Simulation summary

[r2SCAN] Mn2Os2O7 (I4122, tetragonal): unit-cell volume (44 atoms) = 499.4 Å³
[r2SCAN+rVV10] WReS3Br (P-1): cell volume (24 atoms) = 472.6 Å³
[HSE06+D3] ScCl3 (P63/mmc, hexagonal): conventional cell volume (8 atoms) = 227.1 Å³
[PBEsol] TaRh3 (P63/mmc, hexagonal): cell volume = 113.8 Å³, number of atoms in the cell = 8
[PET-OMat-S (machine-learned potential)] CdHgS2 (R3m, rhombohedral): unit cell volume (hexagonal axes) = 637.2 Å³, number of atoms in the cell = 24, volume per atom = 26.55 Å³
[PET-OMat-S (machine-learned potential)] C40 TaSi2 (P6422): volume of the conventional unit cell = 132.3 Å³, number of formula units Z = 3, volume per atom = 14.70 Å³
[r2SCAN+rVV10] Ge4SeTe3 (Pmc21, orthorhombic): unit cell volume = 420.8 Å³, number of atoms in the cell = 16
[PBE+U] Cs2V5O13 (I4mm, tetragonal): cell volume V = 794.4 Å³, number of atoms in the cell = 40, volume per atom = 19.86 Å³
[r2SCAN+rVV10] LiGa6Si (Cmc21, orthorhombic): unit cell volume = 1299 Å³, number of atoms in the cell = 64
[r2SCAN+D3(BJ)] Hf3Se5Te (R3): unit cell volume (hexagonal axes, Z = 3) = 712.9 Å³
[rigid-ion Morse (force field)] ilmenite-type MnSnO3: unit-cell volume (hexagonal axes) = 364.8 Å³, number of formula units Z = 6, volume per atom = 12.16 Å³
[PBEsol] Sc4Pt4BiSb3 (P-43m, cubic): conventional cell volume = 255.5 Å³, number of atoms in the cell = 12, volume per atom = 21.30 Å³
[r2SCAN+U] Cs4Li2Cu4NiAlF24 (P2/m, monoclinic): unit cell volume = 511.9 Å³, number of formula units Z = 1, volume per atom = 14.22 Å³
[r2SCAN] Li6CuO4 (P42/nmc, tetragonal): cell volume = 193.6 Å³, number of formula units Z = 2
[PBEsol] NaRhSe2 (R-3m, rhombohedral): cell volume V (hexagonal axes, 12 atoms) = 241.7 Å³
[r2SCAN+U] CuSc2(P2O7)2 (P21/c, monoclinic): volume of the unit cell (Z = 2) = 580.9 Å³
[Tersoff (force field)] SiO2 (P213, cubic): unit cell volume (24 atoms) = 384.0 Å³, volume per atom = 16.00 Å³
[PET-OMat-S+D3(BJ) (machine-learned potential)] ZrSi2O6 (C222, orthorhombic): unit-cell volume = 309.8 Å³, number of atoms in the cell = 18, volume per atom = 17.21 Å³
[r2SCAN] HfV6Rh (P1, triclinic): unit cell volume (80 atoms) = 1150 Å³, volume per atom = 14.37 Å³
[r2SCAN] CuCoSe2S2 (P21/c, monoclinic): cell volume (12 atoms) = 197.3 Å³
[HSE06] Pt2AgZn (P4/mmm, tetragonal): unit cell volume = 60.94 Å³, number of atoms in the cell = 4, volume per atom = 15.23 Å³
[PET-OMat-S (machine-learned potential)] Nb2Cu (P4/nmm): volume of the unit cell (Z = 2) = 98.44 Å³
[PBEsol] Rb2SrMgBi2 (P-4m2): cell volume V = 241.8 Å³, number of formula units Z = 1, volume per atom = 40.31 Å³
[HSE06] Mg2MnGaN4 (Pmn21, orthorhombic): unit cell volume (Z = 2) = 185.9 Å³, volume per atom = 11.62 Å³